| crystal | space group | case | method | remark | result |
|---|---|---|---|---|---|
| HfP2S2Zr | Imm2 | - | r²SCAN | metallic, and in good metals electrons carry most of the heat | bulk over shear modulus 1.54; longitudinal sound speed 6.13 km/s; transverse sound speed 3.61 km/s; mean sound speed 4.00 km/s; Debye temperature 456 K; minimum lattice thermal conductivity 1.1 W/(m K) |
| double perovskite CrLa2MnO6 | - | - | r2SCAN+U | - | field gradient Vzz (La) -11.5 ×10²¹ V/m²; field gradient's asymmetry (La) 0.66; quadrupole coupling size (La) 57.2 MHz; highest NQR line (La) 11.7 MHz; field gradient Vzz (Mn) 6.42 ×10²¹ V/m²; field gradient's asymmetry (Mn) 0.10 |
| iron(II) oxide | C2/m | - | GW (G0W0 from HSE06) | - | quasiparticle weight at valence top 0.74; quasiparticle weight at conduction bottom 0.82 |
| F4K3Rb | Cmmm | - | r²SCAN | - | field gradient Vzz (Rb) 1.20 ×10²¹ V/m²; field gradient's asymmetry (Rb) 0.93; quadrupole coupling size (Rb) 3.88 MHz; highest NQR line (Rb) 2.20 MHz |
| Sc4SnC2S | P-6m2 | - | r²SCAN | - | wavelength (dip in reflectance) 420 nm; reflectance (dip in reflectance) 34 % |
| Ni5Ru2 | C2/c | - | Meep, on r2SCAN | - | wire-grid extinction ratio at 248 nm 20.2 dB; wire-grid transmittance at 248 nm 49 % |
| Ca2Ag3Zn4In | P-4m2 | - | r²SCAN | - | electrons per atom (filled shells, In 5p) 3.2; band centre from the Fermi level (filled shells, In 5p) -2.72 eV |
| NbPt14V | P4/mmm | - | r²SCAN | - | largest spin moment within a sphere 1.36 μB |
| NiPdSi2Zr | I-4m2 | - | PBEsol | without LO-TO splitting | top optical phonon 521 cm⁻¹ |
| AmCe6O12 | R-3 | - | r2SCAN+U | - | energy of formation -3.74 eV per atom |
| Cd5Se4Te | R3m | - | PBEsol | - | lowest optical phonon at the zone centre (negative if imaginary) 21.74 cm⁻¹ |
| Fe2K2Mn3O10 | C2/m | - | r2SCAN+U | - | energy of formation -1.89 eV per atom |
| Ge2Se5Sr2 | P21/c | N substitutional on Se, site 4e at 0.1 0.09 0.94, in the growth that favours it most | r2SCAN+rVV10 with HSE06 band edges | - | formation energy with Fermi level in mid gap 2.25 eV |
| Ba3O9Sn2Ti | P-3m1 | - | r²SCAN | - | electron Frohlich coupling 1.89; electron polaron binding 133 meV; electron polaron mass 0.78 m_e; hole Frohlich coupling 3.33; hole polaron binding 239 meV; hole polaron mass 3.9 m_e |
| Bi2Cu2O2SSe | P4mm | - | r²SCAN | - | refractive indices for light polarised (across c) 3.514; refractive indices for light polarised (along c) 3.271 |
| MoNb | Pm-3m | - | HSE12s | - | density of states within about 0.2 eV of the Fermi level 0.521 states/eV per atom; mean Fermi velocity 9.215 10⁵ m/s; shear modulus (Hill average) 61.04 GPa; Young's modulus (Hill average) 168.8 GPa; elastic constant C11 417.2 GPa; elastic constant C12 150.9 GPa |